First-principles data

Compound	Space group	System	Functional	Remark	Result
Mn<sub>2</sub>PaSe<sub>6</sub>	C2/m	-	r2SCAN+rVV10	-	D(E<sub>F</sub>) 0.47 per eV per atom
CdGeN2	I-42d	In on Cd's site, in equilibrium with the phases into which the crystal would decompose	r2SCAN with HSE06 band edges	-	formation energy with the Fermi level at midgap -1.07 eV
MoZn<sub>6</sub>	Fm-3m	-	DFT (PBEsol)	-	cell parameter a 7.586 Å; ρ<sub>calc</sub> 7.429 g/cm³; average nearest-neighbor distance 2.682 Å
Cu<sub>2</sub>CdGeSe<sub>3</sub>S	Cm	-	DFT (r2SCAN)	-	ρ<sub>calc</sub> 5.43 g/cm³; ΔE vs. competing phases 9 meV atom⁻¹; cohesive energy 3.35 eV/atom
Pd<sub>8</sub>Sn<sub>2</sub>Sb	C2/m	-	DFT (r2SCAN)	-	main component V<sub>zz</sub> of the EFG tensor at Sn 8.45 ×10²¹ V/m²; asymmetry parameter of the electric field gradient at Sn 0.73; main component V<sub>zz</sub> of the EFG tensor at Sb -9.48 ×10²¹ V/m²; asymmetry parameter of the electric field gradient at Sb 0.29; modulus of the antimony nuclear quadrupole coupling e²Qq/h 124 MHz; highest-frequency Sb NQR line 36.7 MHz
YSc<sub>2</sub>ZrO	P4/mmm	-	DFT (r2SCAN)	-	μ_0M_s 0.12 T; spin polarization ratio at the Fermi level -7 %
Ti<sub>3</sub>Al	Pmmn	neutral Vac<sub>Al</sub>, μ_Al at the Al-rich limit	DFT (r2SCAN)	-	defect formation energy without geometry optimisation 3.88 eV; Δμ<sub>tot</sub> 1 μ_B
KCdAsO<sub>4</sub>	Pnma	(010)-oriented surface	DFT (r2SCAN)	-	γ<sub>surf</sub> 0.67 J/m²
BaCuZnIn	R3m	-	PET-OMAD-S (machine-learned potential)	-	lowest zone-centre optic mode frequency (negative when imaginary) 58.01 cm⁻¹
LiH2N	-	neutral Li vacancy in a sheet, 48-atom cell	DFT (PBEsol)	-	WF 4.64 eV
Cd<sub>3</sub>Zn<sub>4</sub>Te<sub>7</sub>	P1	Bi<sub>Cd</sub> (site 2 of 3), 1 out of 6	DFT (PBEsol)	-	calculated largest E<sub>g</sub> near the Fermi energy 0.542 eV; calculated HOMO-LUMO energy gap ΔE<sub>HL</sub> 0.000 eV
MgGa<sub>2</sub>SnAs<sub>4</sub>	I-42m	conduction electrons	HSE06 + spin-orbit coupling	-	maximum S²σ/τ at room temperature 3.7 ×10¹⁰ W/(m K² s); maximum S²σ/τ at 600 K 14 ×10¹⁰ W/(m K² s); maximum S²σ/τ at 900 K 31 ×10¹⁰ W/(m K² s)
YAgTeS	P3m1	-	r2SCAN+rVV10	-	modulus of rigidity 12.6 GPa; Young's modulus of elasticity 35.4 GPa
SrZnC<sub>2</sub>O<sub>6</sub>	R-3	-	DFT (PBEsol)	-	Hill-averaged shear modulus G<sub>H</sub> 31.32 GPa; Young's modulus (Voigt–Reuss–Hill average) 84.49 GPa; second-order elastic constant C<sub>11</sub> 176.3 GPa; second-order elastic constant C<sub>12</sub> 87.74 GPa
BaLa<sub>4</sub>Cu<sub>4</sub>FeO<sub>13</sub>	P4/m	-	Boltzmann equation in r2SCAN	without scattering by electrons or spins; metallic, and in good metals electrons carry most of the heat; the lattice part leaves out scattering by electrons, so may be too high	κ<sub>L</sub> anisotropy (max/min) at room temperature from the r²SCAN phonon BTE 1.98; smallest principal value of the lattice thermal conductivity tensor at room temperature from the Boltzmann transport equation with r²SCAN 2.05 W m⁻¹ K⁻¹; κ<sub>l</sub>,avg at room temperature (r²SCAN) 2.73 W m⁻¹ K⁻¹
KTlAs<sub>2</sub>O<sub>7</sub>	P1	-	DFT (r2SCAN)	-	NN As–O separation 1.66 Å; NN Tl–O separation 2.20 Å; NN K–O separation 2.74 Å